With r2SCAN, we obtain for a (111) slab of cubic InSi23 (space group Pm-3n) (remark: on the Si side of (111), next to Si, at a higher saddle than the lowest, with the bond at 1.26 Å) a r2SCAN saddle-point energy for N2 dissociation of 1.850 eV.